First-principles data

WC gives the N_{C} defect in orthorhombic GeSiCSn (I212121, #24) (1/8 substitution) (remark: doubtful: it includes the strain energy of another functional's geometry) a substitution energy of -1.2 eV.

r2SCAN with HSE06 band edges predicts that Bi vacancy in Cs5BiMo4O16 (C2/c) (in the growth that favours it most) (remark: further charges may be stable) has a formation energy with Fermi level at valence band top (charge +1) of 2.38 eV, a formation energy with Fermi level at valence band top (charge 0) of 4.14 eV, a formation energy with Fermi level at valence band top (charge -1) of 6.04 eV, a formation energy with Fermi level at valence band top (charge -2) of 8.00 eV and a formation energy with Fermi level at valence band top (charge -3) of 9.98 eV.

DFT (r2SCAN) gives orthorhombic Ta4GaC2 (Cmcm, #63) a colour CIELAB (L*) of 78, a colour CIELAB (a*) of 2, a colour CIELAB (b*) of 5 and a colour CIELAB (C*) of 6.

DD-r2SCANH predicts that trigonal CsKNaSb (P-3m1, #164) (uniaxially strained by -1.5% along [11-20]) has a calculated band gap of 1.4 eV.